Calculations on Tl substituting for Pb in PbB₄O₇ (Pmn2₁, no. 31) with r²SCAN with HSE06 band edges yield a zero-phonon line (ZPL) for electron capture at q = 0 of 3.95 eV, a d_FC (electron capture, initial charge state 0) of 0.94 eV, an average phonon energy ⟨ħω⟩ for electron trapping at a defect of charge 0 of 86 meV, a S (Huang–Rhys, lower bound) for e⁻ capture at q = 0 of 11.0, a classical barrier for electron capture by multiphonon emission at a center of charge 0 of 2.40 eV and an emission peak energy for radiative electron capture in charge state 0 of 3.01 eV.

With r²SCAN with HSE06 band edges, we obtain for interstitial O in palmierite-type Sr₃P₂O₈ (remark: further charges may be stable) a zero-phonon line (ZPL) for electron capture at q = 0 of 3.99 eV and a d_FC (electron capture, initial charge state 0) of 3.97 eV.

With r²SCAN with HSE06 band edges, we obtain for Li substituting for Mg in ZnMg₃O₄ (P-43m, no. 215) (remark: further charges may be stable) a zero-phonon line (ZPL) for electron capture at q = 0 of 2.67 eV, a d_FC (electron capture, initial charge state 0) of 1.01 eV, an average phonon energy ⟨ħω⟩ for electron trapping at a defect of charge 0 of 56 meV, a S (Huang–Rhys, lower bound) for e⁻ capture at q = 0 of 18.1, a classical barrier for electron capture by multiphonon emission at a center of charge 0 of 0.67 eV and an emission peak energy for radiative electron capture in charge state 0 of 1.65 eV.

Calculations on Fe substituting for Ga in Ga₂Ag₂TeSe₃ (C2, no. 5) with r²SCAN+rVV10 with HSE06 band edges yield a ZPL for capture of a valence-band hole (initial charge state -1) of 0.95 eV, a reorganization energy for hole capture by the q = -1 defect of 0.09 eV, a PL peak position for radiative hole capture by the -1 charge state of 0.86 eV and an emission linewidth at 300 K for hole capture by the -1 charge state of 0.16 eV.

With DD-RSH-CAM, we obtain for Ca on C's site in 4H-SiC (P63mc) (site 2b at 1/3 2/3 0.44) a zero-phonon line (ZPL) for electron capture at q = +3 of 2.22 eV and an average phonon energy ⟨ħω⟩ for electron trapping at a defect of charge +3 of 90 meV.

Calculations on Ba on Rb's site in RbHfF5 (Cmce) with r²SCAN with HSE06 band edges (remark: further charges may be stable) yield a ZPL for capture of a valence-band hole (initial charge state 0) of 7.39 eV, a reorganization energy for hole capture by the q = 0 defect of 1.56 eV, an average phonon energy for hole capture in charge state 0 of 55 meV, a HR factor S, lower limit (h⁺ capture, charge state 0) of 28.1, a classical barrier ΔE_b for non-radiative hole capture in the 0 charge state of 5.45 eV and a PL peak position for radiative hole capture by the 0 charge state of 5.83 eV.

Calculations on Si vacancy in high-pressure clinoenstatite (MgSiO3) (C2/c) with r²SCAN with HSE06 band edges yield a zero-phonon line (ZPL) for electron capture at q = 0 of 3.99 eV, a d_FC (electron capture, initial charge state 0) of 3.62 eV, an average phonon energy ⟨ħω⟩ for electron trapping at a defect of charge 0 of 73 meV, a S (Huang–Rhys, lower bound) for e⁻ capture at q = 0 of 49.3 and a classical barrier for electron capture by multiphonon emission at a center of charge 0 of 0.01 eV.

With r²SCAN with HSE06 band edges, we obtain for interstitial O in V₂O₅ (Cc, no. 9) (remark: further charges may be stable) a ZPL for capture of a valence-band hole (initial charge state 0) of 1.62 eV.

With r²SCAN+rVV10 with HSE06 band edges, we obtain for interstitial Te in MgBaTe₂ (Pnma, no. 62) (remark: further charges may be stable) a ZPL for capture of a valence-band hole (initial charge state -1) of 1.63 eV, a reorganization energy for hole capture by the q = -1 defect of 0.68 eV, an average phonon energy for hole capture in charge state -1 of 17 meV, a HR factor S, lower limit (h⁺ capture, charge state -1) of 40.7, a classical barrier ΔE_b for non-radiative hole capture in the -1 charge state of 0.33 eV and a PL peak position for radiative hole capture by the -1 charge state of 0.95 eV.

Calculations on a vacancy on the Se sublattice in Cd₄TeSe₃ (Pmm2, no. 25) (2g site at (0, 0.26, 0.78)) with r²SCAN+rVV10 with HSE06 band edges (remark: further charges may be stable) yield a zero-phonon line (ZPL) for electron capture at q = +1 of 0.91 eV, an average phonon energy ⟨ħω⟩ for electron trapping at a defect of charge +1 of 11 meV and a classical barrier for electron capture by multiphonon emission at a center of charge +1 of 0.01 eV.

Calculations on a Ni interstitial defect in B1 MgO with DD-RSH-CAM yield a zero-phonon line (ZPL) for electron capture at q = +2 of 4.39 eV, a d_FC (electron capture, initial charge state +2) of 1.66 eV, an average phonon energy ⟨ħω⟩ for electron trapping at a defect of charge +2 of 75 meV, a S (Huang–Rhys, lower bound) for e⁻ capture at q = +2 of 22.2, a classical barrier for electron capture by multiphonon emission at a center of charge +2 of 1.12 eV and an emission peak energy for radiative electron capture in charge state +2 of 2.73 eV.

With r²SCAN+rVV10 with HSE06 band edges, we obtain for Se on In's site in AgIn5Se8 (P-42m) (site 4m at 0 0.5 0.25) a ZPL for capture of a valence-band hole (initial charge state -1) of 0.75 eV and a classical barrier ΔE_b for non-radiative hole capture in the -1 charge state of 0.14 eV.

With HSE06, we obtain for Be substituting for Y in cubic Y₂O₃ (site 8a: 0 0 0) a zero-phonon line (ZPL) for electron capture at q = 0 of 4.48 eV, a d_FC (electron capture, initial charge state 0) of 1.29 eV, an average phonon energy ⟨ħω⟩ for electron trapping at a defect of charge 0 of 48 meV, a S (Huang–Rhys, lower bound) for e⁻ capture at q = 0 of 27.1, a classical barrier for electron capture by multiphonon emission at a center of charge 0 of 1.97 eV and an emission peak energy for radiative electron capture in charge state 0 of 3.19 eV.

With r²SCAN with HSE06 band edges, we obtain for Cl on O's site in BaPd(SO4)2 (C2/m) (site 4i at 0.36 0 0.03) a ZPL for capture of a valence-band hole (initial charge state 0) of 2.01 eV and a classical barrier ΔE_b for non-radiative hole capture in the 0 charge state of 0.07 eV.

Calculations on interstitial O in berlinite (AlPO4) (P3121) with r²SCAN with HSE06 band edges yield a ZPL for capture of a valence-band hole (initial charge state -1) of 3.94 eV, a reorganization energy for hole capture by the q = -1 defect of 2.79 eV, a PL peak position for radiative hole capture by the -1 charge state of 1.15 eV and an emission linewidth at 300 K for hole capture by the -1 charge state of 0.95 eV.

With r²SCAN with HSE06 band edges, we obtain for In vacancy in Sc4In2O9 (P-3c1) a zero-phonon line (ZPL) for electron capture at q = -2 of 3.60 eV, a d_FC (electron capture, initial charge state -2) of 1.24 eV, an average phonon energy ⟨ħω⟩ for electron trapping at a defect of charge -2 of 62 meV, a S (Huang–Rhys, lower bound) for e⁻ capture at q = -2 of 19.9, a classical barrier for electron capture by multiphonon emission at a center of charge -2 of 1.12 eV and an emission peak energy for radiative electron capture in charge state -2 of 2.36 eV.

Calculations on Si substituting for Al in AlGaBaTe₄ (P4/nbm, no. 125) with r²SCAN+rVV10 with HSE06 band edges yield a ZPL for capture of a valence-band hole (initial charge state 0) of 1.46 eV, a reorganization energy for hole capture by the q = 0 defect of 0.17 eV, an average phonon energy for hole capture in charge state 0 of 17 meV, a HR factor S, lower limit (h⁺ capture, charge state 0) of 9.6, a classical barrier ΔE_b for non-radiative hole capture in the 0 charge state of 2.49 eV and a PL peak position for radiative hole capture by the 0 charge state of 1.29 eV.

Calculations on a Li interstitial defect in WO₈P₂ (C2/m, no. 12) with r²SCAN+rVV10 with HSE06 band edges (remark: further charges may be stable) yield a ZPL for capture of a valence-band hole (initial charge state 0) of 2.60 eV, a reorganization energy for hole capture by the q = 0 defect of 0.82 eV, an average phonon energy for hole capture in charge state 0 of 117 meV, a HR factor S, lower limit (h⁺ capture, charge state 0) of 7.1, a classical barrier ΔE_b for non-radiative hole capture in the 0 charge state of 0.96 eV and a PL peak position for radiative hole capture by the 0 charge state of 1.78 eV.

With r²SCAN with HSE06 band edges, we obtain for a vacancy on the Ba sublattice in Zn₂BaSi₂O₇ (Cmcm, no. 63) (remark: further charges may be stable) a zero-phonon line (ZPL) for electron capture at q = -1 of 3.38 eV, a d_FC (electron capture, initial charge state -1) of 1.41 eV, an average phonon energy ⟨ħω⟩ for electron trapping at a defect of charge -1 of 68 meV, a S (Huang–Rhys, lower bound) for e⁻ capture at q = -1 of 20.7, a classical barrier for electron capture by multiphonon emission at a center of charge -1 of 0.69 eV and an emission peak energy for radiative electron capture in charge state -1 of 1.97 eV.

Calculations on La on Li's site in ferroelectric LiNbO3 (R3c) with DD-RSH-CAM (remark: further charges may be stable) yield a zero-phonon line (ZPL) for electron capture at q = +3 of 4.54 eV, a d_FC (electron capture, initial charge state +3) of 1.76 eV, an average phonon energy ⟨ħω⟩ for electron trapping at a defect of charge +3 of 57 meV, a S (Huang–Rhys, lower bound) for e⁻ capture at q = +3 of 31.0, a classical barrier for electron capture by multiphonon emission at a center of charge +3 of 1.09 eV and an emission peak energy for radiative electron capture in charge state +3 of 2.78 eV.

With r²SCAN with HSE06 band edges, we obtain for Si substituting for Al in Al₂Ca₃As₄ (C2/c, no. 15) a ZPL for capture of a valence-band hole (initial charge state 0) of 1.34 eV, a reorganization energy for hole capture by the q = 0 defect of 0.28 eV, an average phonon energy for hole capture in charge state 0 of 23 meV, a HR factor S, lower limit (h⁺ capture, charge state 0) of 11.9, a classical barrier ΔE_b for non-radiative hole capture in the 0 charge state of 1.01 eV and a PL peak position for radiative hole capture by the 0 charge state of 1.06 eV.

Calculations on a vacancy on the Nb sublattice in NbAgRb₂S₄ (Fddd, no. 70) with r²SCAN+rVV10 with HSE06 band edges (remark: further charges may be stable) yield a ZPL for capture of a valence-band hole (initial charge state 0) of 1.63 eV, a reorganization energy for hole capture by the q = 0 defect of 1.30 eV, an average phonon energy for hole capture in charge state 0 of 12 meV, a HR factor S, lower limit (h⁺ capture, charge state 0) of 108.7 and a classical barrier ΔE_b for non-radiative hole capture in the 0 charge state of 0.02 eV.

With r²SCAN with HSE06 band edges, we obtain for a vacancy on the Se sublattice in chalcopyrite GaAgSe₂ (I-42d, no. 122) a ZPL for capture of a valence-band hole (initial charge state -1) of 0.98 eV, a reorganization energy for hole capture by the q = -1 defect of 0.08 eV, a PL peak position for radiative hole capture by the -1 charge state of 0.90 eV and an emission linewidth at 300 K for hole capture by the -1 charge state of 0.15 eV.

With r²SCAN with HSE06 band edges, we obtain for a vacancy on the S sublattice in RuSbS (P2₁/c, no. 14) a ZPL for capture of a valence-band hole (initial charge state -2) of 0.89 eV, a reorganization energy for hole capture by the q = -2 defect of 0.13 eV, an average phonon energy for hole capture in charge state -2 of 27 meV and a PL peak position for radiative hole capture by the -2 charge state of 0.76 eV.

Calculations on interstitial H in NdCuS2 (P21/c) with r²SCAN with HSE06 band edges yield a ZPL for capture of a valence-band hole (initial charge state -1) of 1.05 eV, a reorganization energy for hole capture by the q = -1 defect of 0.27 eV, an average phonon energy for hole capture in charge state -1 of 39 meV, a HR factor S, lower limit (h⁺ capture, charge state -1) of 6.9, a classical barrier ΔE_b for non-radiative hole capture in the -1 charge state of 0.56 eV and a PL peak position for radiative hole capture by the -1 charge state of 0.78 eV.

Calculations on F on O's site in Ca3Al2Si3O12 (Ia-3d) with r²SCAN with HSE06 band edges yield a ZPL for capture of a valence-band hole (initial charge state -1) of 5.26 eV, a reorganization energy for hole capture by the q = -1 defect of 1.81 eV, an average phonon energy for hole capture in charge state -1 of 83 meV, a HR factor S, lower limit (h⁺ capture, charge state -1) of 21.8, a classical barrier ΔE_b for non-radiative hole capture in the -1 charge state of 1.64 eV and a PL peak position for radiative hole capture by the -1 charge state of 3.45 eV.

Calculations on Si substituting for Sb in LaSbO₄ (P2₁/c, no. 14) with r²SCAN with HSE06 band edges (remark: further charges may be stable) yield a zero-phonon line (ZPL) for electron capture at q = 0 of 3.37 eV, a d_FC (electron capture, initial charge state 0) of 1.78 eV, an average phonon energy ⟨ħω⟩ for electron trapping at a defect of charge 0 of 62 meV, a S (Huang–Rhys, lower bound) for e⁻ capture at q = 0 of 28.8, a classical barrier for electron capture by multiphonon emission at a center of charge 0 of 0.36 eV and an emission peak energy for radiative electron capture in charge state 0 of 1.60 eV.

With r²SCAN with HSE06 band edges, we obtain for Zn vacancy in MgZnO2 (P3m1) (remark: further charges may be stable) a zero-phonon line (ZPL) for electron capture at q = -1 of 1.31 eV, a d_FC (electron capture, initial charge state -1) of 0.66 eV, an average phonon energy ⟨ħω⟩ for electron trapping at a defect of charge -1 of 60 meV, a S (Huang–Rhys, lower bound) for e⁻ capture at q = -1 of 11.0, a classical barrier for electron capture by multiphonon emission at a center of charge -1 of 0.16 eV and an emission peak energy for radiative electron capture in charge state -1 of 0.65 eV.

With r²SCAN+rVV10 with HSE06 band edges, we obtain for interstitial Se in ZnCdSe₂ (P-4m2, no. 115) a zero-phonon line (ZPL) for electron capture at q = +1 of 1.56 eV, a d_FC (electron capture, initial charge state +1) of 0.24 eV, an average phonon energy ⟨ħω⟩ for electron trapping at a defect of charge +1 of 23 meV, a S (Huang–Rhys, lower bound) for e⁻ capture at q = +1 of 10.2, a classical barrier for electron capture by multiphonon emission at a center of charge +1 of 1.83 eV and an emission peak energy for radiative electron capture in charge state +1 of 1.32 eV.

Calculations on interstitial O in kieserite (MgSO₄·H₂O) with r²SCAN with HSE06 band edges yield a zero-phonon line (ZPL) for electron capture at q = 0 of 3.98 eV and a d_FC (electron capture, initial charge state 0) of 4.52 eV.

Calculations on S vacancy in ZnP2S6 (C2/c) (site 8f at 0.13 0.29 0.1) with r²SCAN with HSE06 band edges (remark: further charges may be stable) yield a zero-phonon line (ZPL) for electron capture at q = +2 of 1.78 eV, a d_FC (electron capture, initial charge state +2) of 0.82 eV, an average phonon energy ⟨ħω⟩ for electron trapping at a defect of charge +2 of 26 meV, a S (Huang–Rhys, lower bound) for e⁻ capture at q = +2 of 31.5, a classical barrier for electron capture by multiphonon emission at a center of charge +2 of 0.28 eV and an emission peak energy for radiative electron capture in charge state +2 of 0.96 eV.

Calculations on F substituting for O in TiNaCsO₃ (Cmcm, no. 63) (reduced coordinates (0.29, 0, 0), position 8e) with r²SCAN with HSE06 band edges yield a ZPL for capture of a valence-band hole (initial charge state 0) of 4.23 eV, a reorganization energy for hole capture by the q = 0 defect of 0.59 eV, an average phonon energy for hole capture in charge state 0 of 74 meV, a HR factor S, lower limit (h⁺ capture, charge state 0) of 8.0, a classical barrier ΔE_b for non-radiative hole capture in the 0 charge state of 5.63 eV and a PL peak position for radiative hole capture by the 0 charge state of 3.64 eV.